Ag2PbGaF8 in P2/m by DFT (r2SCAN) -> nearest neighbours (Ga–F) 1.90 Å, nearest neighbours (Ag–F) 2.24 Å, nearest neighbours (Pb–F) 2.45 Å
amorphous AlSiBOxNy (Al:Si:B = 62:21:17, O:N = 53:47) by r²SCAN+rVV10 (remark: a learned potential made the glass) -> density 2.951 g/cm³, Young's modulus 175.185 GPa, mean coordination of the cations 4.085, mean bond length 1.770 Å, formation energy -2.129 eV/atom
Y3Cu4Al2 in C2/m by DFT (r2SCAN) -> permittivity at 633 nm (ε1) -9.4, permittivity at 633 nm (ε2) 12
Al2C in R-3m by DFT (r2SCAN) -> shear modulus 78 GPa, Young's modulus 196 GPa
Fe3O4 in I2_12_12_1 by r²SCAN+U -> largest atomic moment 3.93 μB, magnetisation 0.62 T, lead of parallel spins over the best other order -178 meV per magnetic atom; vs experiment: Fe3O4 (Fd-3m): ordered moment = 3.82 μB (single crystal, for Fe, 298 K, A (tetrahedral) site, 1.2% Ti, room temperature uncertain); Fe3O4 (spinel, Fd-3m): saturation magnetisation = 0.6 T (293 K)
BaCuCrAs2 in I-4m2, 120° magnetic spiral by AM05 -> density of states within about 0.4 eV of the Fermi level 0.768 states/eV per atom, largest spin moment on one atom 2.243 μB, energy relative to the parallel start 227.4 meV per Cr atom
CH3EuO7S in P43 by r²SCAN+rVV10 -> bulk over shear modulus 2.04, longitudinal sound speed 5.20 km/s, transverse sound speed 2.84 km/s, mean sound speed 3.16 km/s, Debye temperature 430 K, minimum lattice thermal conductivity 1.3 W/(m K)
K2TlPuBr6 in P2_1/c by r²SCAN+U -> nearest neighbours (Pu–Br) 2.88 Å, nearest neighbours (Tl–Br) 3.24 Å, nearest neighbours (K–Br) 3.30 Å